DFT results

compound, symmetry, theory, result
trigonal V₂Ni, P3̄m1, HSE06, c33 336.5 GPa; c44 35.28 GPa; νH 0.391; longitudinal acoustic velocity (polycrystalline average) 6.176 km/s; transverse sound velocity vt of the polycrystalline aggregate 2.616 km/s; Debye temperature from elastic constants 383.8 K
LiN3, C2/m, r2SCAN0, c33 155 GPa; c44 4.3 GPa; c66 22.1 GPa